Compound & Space group & Theory & Interstitial electron count per f.u. \\
\hline
CaMg12 & #139 & r2SCAN & 7.85 \\
FeBe12 & #139 & r2SCAN & 13.72 \\
Sc3Ni2Al & #227 & r2SCAN & 0.66 \\
La12Co6Bi & #204 & r2SCAN & 0.62 \\
Mg5Ag & #155 & r2SCAN & 2.83 \\
Hf4TiPd & #123 & r2SCAN & 0.21 \\
Ca3Mg & Pm-3m & r2SCAN & 0.94 \\
K6Hg2O & #225 & r2SCAN & 0.17 \\